DFT results

With DFT-PBEsol, we obtain for fergusonite LuNbO4 [C2/c] a cell volume per atom of 11.7 Å3/atom.